| Compound | Space group | Functional | Result |
|---|---|---|---|
| SnZnTe2 | #186 | PBEsol+D3(BJ) | cell volume V (Z = 2) 249.2 Å³ |
| Cs4NbPtF12 | #164 | SevenNet-l3i5 (machine-learned potential) | cell volume V (Z = 1) 393.6 Å³; volume per atom 21.86 Å³ |
| LiIn | #166 | PBEsol | cell volume V (hexagonal axes, 6 atoms) 124.1 Å³; volume per atom 20.68 Å³ |
| hexagonal ZrO | #189 | PBEsol | cell volume V (Z = 3) 75.50 Å³ |
| In2Sn2BiSb | #115 | rMS-RPBEl | cell volume V (6 atoms) 196.5 Å³ |
| MoCu3 | P63/mmc | MACE-MPA-0 (machine-learned potential) | cell volume V 104.8 Å³; number of atoms in the cell 8; volume per atom 13.11 Å³ |
| NiCrO2 | #11 | r2SCAN | cell volume V (Z = 2) 86.08 Å³ |
| vuorelainenite (MnV2O4) | - | rev-vdW-DF2 | cell volume V (56 atoms) 594.7 Å³ |
| CuMnZrS4 | #74 | r2SCAN | cell volume V 538.2 Å³; number of formula units Z 4; volume per atom 19.22 Å³ |
| UGeSe | #139 | MACE-MPA-0 (machine-learned potential) | cell volume V 259.5 Å³; number of atoms in the cell 12; volume per atom 21.62 Å³ |
| InB4N4P | R3m | r2SCAN | cell volume V (hexagonal axes, 30 atoms) 261.6 Å³ |
| SrMgCuBi2 | P3m1 | PBEsol | cell volume V 143.0 Å³; number of atoms in the cell 5; volume per atom 28.60 Å³ |
| HgSnS3 | #20 | r2SCAN+rVV10 | cell volume V 525.8 Å³; number of formula units Z 4 |
| BiOI | #166 | r2SCAN+rVV10 | cell volume V (hexagonal axes, Z = 6) 457.4 Å³; volume per atom 25.41 Å³ |
| Hf3Co2Ni2Si5 | #25 | MACE-MPA-0 (machine-learned potential) | cell volume V (Z = 1) 184.7 Å³ |
| alpha-quartz SiO2 | - | PBE | cell volume V (9 atoms) 117.0 Å³ |
| Zr2TiS3H3Cl3 | #8 | MACE-MPA-0+D3(BJ) (machine-learned potential) | cell volume V 415.2 Å³; number of formula units Z 2 |
| Be2Zn3S4Se | #119 | HSE06 | cell volume V 363.3 Å³; number of formula units Z 2 |
| FeCoPt2 | #8 | EAM (force field) | cell volume V (Z = 2) 102.2 Å³; volume per atom 12.78 Å³ |
| TiCrIr6 | #187 | r2SCAN | cell volume V (Z = 1) 111.0 Å³; volume per atom 13.88 Å³ |
| MoSi | #63 | PBEsol | cell volume V (Z = 4) 111.1 Å³; volume per atom 13.89 Å³ |
| YSc2Te3 | #164 | r2SCAN | cell volume V 160.9 Å³; number of atoms in the cell 6 |
| Y2TaNbO8 | #71 | PBE | cell volume V 322.4 Å³; number of formula units Z 2 |
| Ti3Ir2PtGa3 | #189 | r2SCAN | cell volume V 137.0 Å³; number of formula units Z 1 |